Computed values

triclinic K1 O4 Se1 [P-1] / MACE-MPA-0 (machine-learned potential) / unit cell volume 220.5 Å³ / number of atoms in the cell 12